According to r²SCAN, a neutral vacancy on the selenium sublattice (VSe) in Y(SeO$_4$)F [C2/m] (Se-rich) has a net magnetic moment change Δμ of 0.0 Bohr magnetons. At the r²SCAN level, a neutral Ca vacancy in Ca3MoO6 [P21/c] (site 4e at 0.23 0.06 0.74, Ca-rich) shows a net magnetic moment change Δμ of 0.0 Bohr magnetons. According to r2SCAN+rVV10, a neutral vacancy on the tellurium sublattice (VTe) in In$_2$TeS$_4$ [I4/m] (Te-rich) has a net magnetic moment change Δμ of 0.0 Bohr magnetons. According to r²SCAN, a neutral vacancy on the silicon sublattice (VSi) in zircon (ZrSiO$_4$) (Si-rich) has a net magnetic moment change Δμ of 0.0 Bohr magnetons. According to r2SCAN+rVV10, a neutral Te vacancy in SnSb2Te4 [R-3m] (site 6c at 0 0 0.13, Te-rich) has a net magnetic moment change Δμ of 0.0 Bohr magnetons. According to r2SCAN+rVV10, a neutral vacancy on the molybdenum sublattice (VMo) in WMoS$_4$ [Cmm2] (Mo-rich) has a net magnetic moment change Δμ of 0.0 Bohr magnetons. At the r2SCAN+U level, a neutral vacancy on the barium sublattice (VBa) in Ba$_3$Mn$_2$O$_8$ [R$\bar{3}$m] (site 6c at 0 0 0.21, Ba-rich) shows a net magnetic moment change Δμ of 0.1 Bohr magnetons. At the r²SCAN level, a neutral vacancy on the magnesium sublattice (VMg) in Rb$_3$MgH$_5$ [I4/mcm] (Mg-rich) shows a net magnetic moment change Δμ of 0.0 Bohr magnetons. At the r2SCAN+U level, a neutral vacancy on the fluorine sublattice (v$_{\mathrm{F}}$) in cryolite-type Na$_3$VF$_6$ (site 4e at 0.26 0.72 0.43, F-rich) shows a net magnetic moment change Δμ of 1 Bohr magnetons.